DFT results

According to r2SCAN meta-GGA, Sr4SnRuO8 in P4/mmm has a ΔE_hull of 15 meV atom⁻¹, a cohesive energy of the solid of 5.30 eV/atom, a Fermi-level density of states of 0.18 per eV per atom, a bare electronic specific heat coefficient γ of 6.0 mJ/(mol K²), a ρ_calc of 5.80 g cm⁻³ and a formation energy per atom including spin-orbit coupling of -2.483 eV/atom.
At the r2SCAN meta-GGA level, ScMoFe in Imma shows a ΔE_hull of 81 meV atom⁻¹, a cohesive energy of the solid of 4.78 eV/atom, a Fermi-level density of states of 0.87 per eV per atom, a bare electronic specific heat coefficient γ of 6.15 mJ/(mol K²) and a ρ_calc of 6.62 g cm⁻³.
According to r2SCAN meta-GGA, La4Ni2Au5 in P2/m has a ΔE_hull of 53 meV atom⁻¹, a cohesive energy of the solid of 4.54 eV/atom, a Fermi-level density of states of 0.71 per eV per atom, a bare electronic specific heat coefficient γ of 18.5 mJ/(mol K²), a ρ_calc of 10.59 g cm⁻³ and a formation energy per atom including spin-orbit coupling of -0.715 eV/atom.
At the r2SCAN meta-GGA level, LuNiOsSi2 in I-4m2 shows a ΔE_hull of 2 meV atom⁻¹, a cohesive energy of the solid of 6.08 eV/atom, a Fermi-level density of states of 0.37 per eV per atom, a bare electronic specific heat coefficient γ of 4.30 mJ/(mol K²), a ρ_calc of 10.47 g cm⁻³ and a formation energy per atom including spin-orbit coupling of -0.783 eV/atom.
According to r2SCAN meta-GGA, Nb2Co3Ru3 in Pmmm has a ΔE_hull of 89 meV atom⁻¹, a cohesive energy of the solid of 5.84 eV/atom, a Fermi-level density of states of 0.83 per eV per atom, a bare electronic specific heat coefficient γ of 15.60 mJ/(mol K²) and a ρ_calc of 10.23 g cm⁻³.
At the r2SCAN meta-GGA level, Cu4ZnSn in F-43m shows a ΔE_hull of 77 meV atom⁻¹, a cohesive energy of the solid of 3.36 eV/atom, a Fermi-level density of states of 0.20 per eV per atom, a bare electronic specific heat coefficient γ of 2.82 mJ/(mol K²), a ρ_calc of 8.82 g cm⁻³ and a formation energy per atom including spin-orbit coupling of 0.028 eV/atom.
According to r2SCAN meta-GGA, Sr2Sn3Ge in Pmm2 has a ΔE_hull of 113 meV atom⁻¹, a cohesive energy of the solid of 3.36 eV/atom, a Fermi-level density of states of 0.33 per eV per atom, a bare electronic specific heat coefficient γ of 4.68 mJ/(mol K²), a ρ_calc of 5.30 g cm⁻³ and a formation energy per atom including spin-orbit coupling of -0.484 eV/atom.
According to r2SCAN meta-GGA, Fe3IrPt4 in Pmma has a ΔE_hull of 45 meV atom⁻¹, a cohesive energy of the solid of 5.73 eV/atom, a Fermi-level density of states of 0.56 per eV per atom, a bare electronic specific heat coefficient γ of 10.64 mJ/(mol K²), a ρ_calc of 16.72 g cm⁻³ and a formation energy per atom including spin-orbit coupling of -0.236 eV/atom.
According to r2SCAN meta-GGA, HfMn6Co6 in Immm has a ΔE_hull of 168 meV atom⁻¹, a cohesive energy of the solid of 4.24 eV/atom, a Fermi-level density of states of 0.63 per eV per atom, a bare electronic specific heat coefficient γ of 19.4 mJ/(mol K²), a ρ_calc of 8.35 g cm⁻³ and a formation energy per atom including spin-orbit coupling of -0.079 eV/atom.
At the r2SCAN+rVV10 level, Rh2Bi5 in C2/c shows a ΔE_hull of 110 meV atom⁻¹, a cohesive energy of the solid of 3.57 eV/atom, a Fermi-level density of states of 0.51 per eV per atom, a bare electronic specific heat coefficient γ of 8.47 mJ/(mol K²), a ρ_calc of 12.05 g cm⁻³ and a formation energy per atom including spin-orbit coupling of -0.037 eV/atom.
According to r2SCAN meta-GGA, Y3Zn4Sn4 in Immm has a ΔE_hull of 134 meV atom⁻¹, a cohesive energy of the solid of 3.28 eV/atom, a Fermi-level density of states of 0.29 per eV per atom, a bare electronic specific heat coefficient γ of 7.4 mJ/(mol K²), a ρ_calc of 6.67 g cm⁻³ and a formation energy per atom including spin-orbit coupling of -0.436 eV/atom.
At the r2SCAN+rVV10 level, Sr4MnAs4 in P4_2/nmc shows a ΔE_hull of 79 meV atom⁻¹, a cohesive energy of the solid of 3.77 eV/atom, a Fermi-level density of states of 0.25 per eV per atom, a bare electronic specific heat coefficient γ of 5.31 mJ/(mol K²) and a ρ_calc of 4.50 g cm⁻³.
According to r2SCAN meta-GGA, Y3IrGa3Ge2 in P-62m has a ΔE_hull of 0.0 meV atom⁻¹, a cohesive energy of the solid of 4.87 eV/atom, a Fermi-level density of states of 0.22 per eV per atom, a bare electronic specific heat coefficient γ of 4.77 mJ/(mol K²), a ρ_calc of 7.66 g cm⁻³ and a formation energy per atom including spin-orbit coupling of -0.900 eV/atom.
According to r2SCAN meta-GGA, HfTiN2 in I4_1/amd has a ΔE_hull of 39 meV atom⁻¹, a cohesive energy of the solid of 7.05 eV/atom, a Fermi-level density of states of 0.38 per eV per atom, a bare electronic specific heat coefficient γ of 3.60 mJ/(mol K²), a ρ_calc of 9.91 g cm⁻³ and a formation energy per atom including spin-orbit coupling of -1.889 eV/atom.
At the r2SCAN meta-GGA level, Mo5Pt3 in Cmmm shows a ΔE_hull of 63 meV atom⁻¹, a cohesive energy of the solid of 5.85 eV/atom, a Fermi-level density of states of 0.66 per eV per atom, a bare electronic specific heat coefficient γ of 12.56 mJ/(mol K²), a ρ_calc of 14.48 g cm⁻³ and a formation energy per atom including spin-orbit coupling of -0.197 eV/atom.
According to r2SCAN meta-GGA, V4CrCo in P4/mmm has a ΔE_hull of 50 meV atom⁻¹, a cohesive energy of the solid of 4.54 eV/atom, a Fermi-level density of states of 0.75 per eV per atom, a bare electronic specific heat coefficient γ of 10.68 mJ/(mol K²) and a ρ_calc of 6.94 g cm⁻³.
According to r2SCAN meta-GGA, Sc2Cu in Pnma has a ΔE_hull of 0.0 meV atom⁻¹, a cohesive energy of the solid of 4.19 eV/atom, a Fermi-level density of states of 0.64 per eV per atom, a bare electronic specific heat coefficient γ of 4.50 mJ/(mol K²) and a ρ_calc of 4.34 g cm⁻³.
At the r2SCAN+rVV10 level, Y5AgTe4 in I4/m shows a ΔE_hull of 21 meV atom⁻¹, a cohesive energy of the solid of 4.80 eV/atom, a Fermi-level density of states of 0.33 per eV per atom, a bare electronic specific heat coefficient γ of 7.7 mJ/(mol K²), a ρ_calc of 6.19 g cm⁻³ and a formation energy per atom including spin-orbit coupling of -1.299 eV/atom.
According to r2SCAN meta-GGA, BaPt3Al2 in P6/mmm has a ΔE_hull of 5 meV atom⁻¹, a cohesive energy of the solid of 5.41 eV/atom, a Fermi-level density of states of 0.36 per eV per atom, a bare electronic specific heat coefficient γ of 5.10 mJ/(mol K²), a ρ_calc of 11.3 g cm⁻³ and a formation energy per atom including spin-orbit coupling of -1.003 eV/atom.
At the r2SCAN meta-GGA level, Ca2MnGa3 in P6_3/mmc shows a ΔE_hull of 18 meV atom⁻¹, a cohesive energy of the solid of 3.12 eV/atom, a Fermi-level density of states of 0.31 per eV per atom, a bare electronic specific heat coefficient γ of 4.32 mJ/(mol K²) and a ρ_calc of 4.73 g cm⁻³.
According to r2SCAN meta-GGA, Y4Ta2In3C3 in C2/c has a ΔE_hull of 76 meV atom⁻¹, a cohesive energy of the solid of 5.80 eV/atom, a Fermi-level density of states of 0.35 per eV per atom, a bare electronic specific heat coefficient γ of 10.1 mJ/(mol K²), a ρ_calc of 7.73 g cm⁻³ and a formation energy per atom including spin-orbit coupling of -0.595 eV/atom.
At the r2SCAN meta-GGA level, Sr5InAl5 in P-6m2 shows a ΔE_hull of 0.0 meV atom⁻¹, a cohesive energy of the solid of 3.01 eV/atom, a Fermi-level density of states of 0.58 per eV per atom, a bare electronic specific heat coefficient γ of 15.1 mJ/(mol K²) and a ρ_calc of 3.55 g cm⁻³.
According to r2SCAN meta-GGA, Y6CoSe5 in C2/m has a ΔE_hull of 0.0 meV atom⁻¹, a cohesive energy of the solid of 5.25 eV/atom, a Fermi-level density of states of 0.38 per eV per atom, a bare electronic specific heat coefficient γ of 10.7 mJ/(mol K²) and a ρ_calc of 5.63 g cm⁻³.
According to r2SCAN meta-GGA, Ru3PtAl4 in R-3m has a ΔE_hull of 0.0 meV atom⁻¹, a cohesive energy of the solid of 5.77 eV/atom, a Fermi-level density of states of 0.27 per eV per atom, a bare electronic specific heat coefficient γ of 5.12 mJ/(mol K²), a ρ_calc of 9.41 g cm⁻³ and a formation energy per atom including spin-orbit coupling of -0.898 eV/atom.